First-principles data

Within DD-r²SCANH with spin-orbit coupling, Ba2BiInO6 [R-3] is found to have an energy by which the lowest direct gap exceeds the band gap with the DD-r2SCANH functional of 0.00 eV.
Within DD-r²SCANH with spin-orbit coupling, SrHfS3 [Pnma] is found to have an energy by which the lowest direct gap exceeds the band gap with the DD-r2SCANH functional of 0.00 eV.